First-principles data

Within rev-vdW-DF2, Zr3Se4Te2 (P-3m1) is found to have a conventional cell volume (9 atoms) of 241.0 Å³. Within r2SCAN+rVV10, SrPdBi2 (P4/nmm) is found to have a conventional cell volume (8 atoms) of 225.4 Å³. Within SevenNet-l3i5 (machine-learned potential), Ti4Co5Pt (P4/mmm) is found to have a conventional cell volume (Z = 1) of 132.1 Å³ and a volume per atom of 13.21 Å³. Within rev-vdW-DF2, PtSe2 (P21/c) is found to have a conventional cell volume (Z = 2) of 132.8 Å³. Within PET-MAD-S 1.6 (machine-learned potential), MgZnTe2 (P3m1) is found to have a conventional cell volume of 124.2 Å³ and a number of atoms in the cell of 4. Within GFN1-xTB (tight binding), NbS2 (R3m) (remark: doubtful: it relaxed to a cell whose proportions differ from the given one's by over 8%) is found to have a conventional cell volume (hexagonal axes, 18 atoms) of 279.7 Å³ and a volume per atom of 15.54 Å³. Cd6BeS7 (R3m) was studied in PET-MAD-S 1.6 (machine-learned potential), where its conventional cell volume (hexagonal axes) equals 998.7 Å³, its number of formula units Z equals 3 and its volume per atom equals 23.78 Å³. Within HSE06, Dion–Jacobson RbLaTa2O7 is found to have a conventional cell volume (11 atoms) of 169.5 Å³. Within PBE, Mn2CoPd (P4/mmm) is found to have a conventional cell volume of 53.96 Å³, a number of formula units Z of 1 and a volume per atom of 13.49 Å³. Cs7LiGe8 (Pa-3) was studied in r²SCAN, where its conventional cell volume equals 2501 Å³ and its number of formula units Z equals 4. Y2S3 (C2/c) was studied in PBEsol, where its conventional cell volume equals 498.9 Å³ and its number of atoms in the cell equals 20. Within PBEsol, Ca2PbO4 (Pbam) is found to have a conventional cell volume (14 atoms) of 191.9 Å³. Within r²SCAN, Cu3Au-type HfRh3 is found to have a conventional cell volume of 59.90 Å³ and a number of formula units Z of 1. Within HSE06, rock salt GaSb is found to have a conventional cell volume (Z = 4) of 188.9 Å³. Be(CN)2 (P42nm) was studied in optB86b-vdW, where its conventional cell volume equals 153.0 Å³, its number of atoms in the cell equals 10 and its volume per atom equals 15.30 Å³. Within r²SCAN, NbBi2O6 (Pbca) is found to have a conventional cell volume (Z = 4) of 491.7 Å³. Within r²SCAN, HfSn2 (P6422) is found to have a conventional cell volume (Z = 3) of 199.9 Å³ and a volume per atom of 22.21 Å³. YZnSn (P63/mmc) was studied in r2SCAN+D3(BJ), where its conventional cell volume equals 132.5 Å³ and its number of formula units Z equals 2. WReS2Te2 (P3m1) was studied in rVV10, where its conventional cell volume equals 133.3 Å³, its number of atoms in the cell equals 6 and its volume per atom equals 22.21 Å³. Li2PdIn (F-43m) was studied in PBEsol, where its conventional cell volume equals 250.6 Å³ and its number of formula units Z equals 4. WHfO4 (Pmn21) was studied in CHGNet 0.3.0 (machine-learned potential) (remark: doubtful: it relaxed to a cell whose proportions differ from the given one's by over 8%), where its conventional cell volume equals 151.5 Å³ and its number of formula units Z equals 2. BaCaTi2O6 (Fm-3m) was studied in PET-MAD-S 1.6 (machine-learned potential), where its conventional cell volume equals 484.7 Å³, its number of formula units Z equals 4 and its volume per atom equals 12.12 Å³. Within r2SCAN+D3(BJ), SrTe (P63/mmc) is found to have a conventional cell volume of 149.7 Å³, a number of atoms in the cell of 4 and a volume per atom of 37.42 Å³. LiNb2In2 (I4/mmm) was studied in PBEsol, where its conventional cell volume (Z = 2) equals 187.6 Å³. Sb (P63/mmc) was studied in MACE-MPA-0 (machine-learned potential), where its conventional cell volume (2 atoms) equals 54.39 Å³ and its volume per atom equals 27.20 Å³. Within r2SCAN0, Sr2AlTaO6 (P4/mmm) is found to have a conventional cell volume of 118.5 Å³ and a number of formula units Z of 1. Hf2N2S (Immm) was studied in PBEsol, where its conventional cell volume equals 163.7 Å³ and its number of atoms in the cell equals 10. Within r2SCAN+rVV10, Cu2MnWTe5 (C2) is found to have a conventional cell volume (Z = 8) of 1867 Å³ and a volume per atom of 25.93 Å³. Ca2ScAg4Ge3 (P-4m2) was studied in HSE06, where its conventional cell volume equals 214.2 Å³ and its number of formula units Z equals 1. Ca4AuCu (I422) was studied in r2SCAN+SOC, where its conventional cell volume equals 346.7 Å³ and its number of atoms in the cell equals 12. Rb2AgRhBr6 (P-3m1) was studied in r2SCAN+rVV10, where its conventional cell volume (Z = 1) equals 305.9 Å³ and its volume per atom equals 30.59 Å³. Hg8N4I3Cl (P-3m1) was studied in PET-OMat-S (machine-learned potential), where its conventional cell volume equals 470.8 Å³ and its number of formula units Z equals 1.